Simulation summary

r²SCAN+rVV10 run on sodium tetraselenophosphate (Na3PSe4) (P-421c, no. 114) finished: density = 3.62 g/cm³, energy relative to competing phases = -27 meV atom⁻¹, atomisation energy per atom = 3.12 eV atom⁻¹
r²SCAN run on In3Fe (P42/mnm, no. 136) finished: formation energy = 0.06 eV atom⁻¹
vdW-DF2 run on Zr3GeN (Cmcm, no. 63) finished: average volume per atom = 18.0 Å³/atom
PBE0 run on zircon (ZrSiO4), N–Y complex (N_{O}–Y_{Zr}) (remark: the host may rearrange around N_O–Y_Zr(+1)) finished: binding energy of the complex for (N_{O}–Y_{Zr})^{+1} formed from N_{O}^{+2} + Y_{Zr}^{-1} (energy released on pairing) = 0.73 eV
r²SCAN run on Mo4W3 (I4/mmm, no. 139) finished: bulk modulus K = 292 GPa
MACE-MPA-0 (machine-learned potential) run on Co2Zr2Y (I4/mmm, no. 139) finished: isotropic shear modulus μ (Hill approximation) = 31.31 GPa, Young's modulus (Voigt–Reuss–Hill average) = 85.48 GPa, elastic stiffness c11 = 134.4 GPa, elastic stiffness c12 = 87.67 GPa, elastic stiffness c13 = 91.64 GPa, elastic stiffness c33 = 138.5 GPa
r²SCAN+rVV10 run on Pm-3m PrMg(100) on P63/mmc Al5C3N(0001) finished: d_min (film–substrate) = 2.85 Å, interface dipole Δ = -0.19 eV
r²SCAN+rVV10 run on Rb2NaCdCl5 (Cmc21) finished: calculated band gap = 4.06 eV
r²SCAN run on Pb2FeO2F2 (I4/mmm) finished: magnetic moment = 0.56 μB per atom
r²SCAN+rVV10 with HSE06 band edges run on Pm-3m FeCo(110) on Fm-3m NaBr(100) (remark: this method failed a lab check: a barrier's change between two metals on one substrate) finished: n-SBH = 1.85 eV, p-SBH = 3.49 eV
r²SCAN with HSE06 band edges run on T-YTaO4 (I41/a), Cl on O's site (remark: further charges may be stable) finished: ZPL (h⁺ capture at q = 0) = 4.39 eV, reorganization energy for hole capture by the q = 0 defect = 0.91 eV, average phonon energy for hole capture in charge state 0 = 79 meV, Huang–Rhys factor S (lower bound, hole capture, q = 0) = 11.6, classical barrier for nonradiative hole capture in charge state 0 = 3.33 eV, emission peak energy for radiative hole capture in charge state 0 = 3.48 eV
r²SCAN+U run on Ca3Co2O5 (P-3m1) finished: average volume per atom = 12.0 Å³/atom